Task: estimate the r²SCAN result for lammerite (Cu3As2O8) in P2_1/c, No. 14.
Answer: energy offset ΔE to the next same-spin valence band 0.16 eV

Q: What does r2SCAN+rVV10 give for Cd2MnTe3 in P3m1?
A: The energy offset ΔE to the next same-spin valence band is 0.01 eV.

Q: What does r²SCAN give for Pt3Cu2O8 in P-1, No. 2?
A: The energy offset ΔE to the next same-spin valence band is 0.20 eV.

Task: estimate the r2SCAN+rVV10 result for InYbCaSe4 in Pnma, No. 62.
Answer: energy offset ΔE to the next same-spin valence band 0.00 eV

Q: What does r2SCAN+U give for Ba2CrHfO6 in I4/mmm?
A: The energy offset ΔE to the next same-spin valence band is 0.00 eV.

Task: estimate the r2SCAN+U result for IrNiSrO6 in P312, No. 149.
Answer: energy offset ΔE to the next same-spin valence band 0.00 eV

Q: What does r²SCAN give for RuNd2NaO6 in P2_1/c, No. 14?
A: The energy offset ΔE to the next same-spin valence band is 0.04 eV.

Task: estimate the r2SCAN+rVV10 result for Cs3Pu2Cl8 in P-1.
Answer: energy offset ΔE to the next same-spin valence band 0.40 eV

Task: estimate the r2SCAN+U result for MnGa2O4 in I-4.
Answer: energy offset ΔE to the next same-spin valence band 0.58 eV

Task: estimate the r²SCAN result for PuBiSrO6 in P-31c, No. 163.
Answer: energy offset ΔE to the next same-spin valence band 0.00 eV

Q: What does r²SCAN give for Rh3MnK3S8 in R-3m, No. 166?
A: The energy offset ΔE to the next same-spin valence band is 0.00 eV.

Task: estimate the r2SCAN+U+rVV10 result for In2MnLiBr5 in Cmc2_1, No. 36.
Answer: energy offset ΔE to the next same-spin valence band 0.40 eV

Task: estimate the r²SCAN result for RuRhF6 in P312, No. 149.
Answer: energy offset ΔE to the next same-spin valence band 0.01 eV

Task: estimate the r2SCAN+U result for RuCrLaO6 in P-1, No. 2.
Answer: energy offset ΔE to the next same-spin valence band 0.00 eV

Q: What does r²SCAN give for RhCeSi in Pnma, No. 62?
A: The energy offset ΔE to the next same-spin valence band is 0.00 eV.

Task: estimate the r2SCAN+rVV10 result for Cs2AgHgCl6 in I4/mmm.
Answer: energy offset ΔE to the next same-spin valence band 0.51 eV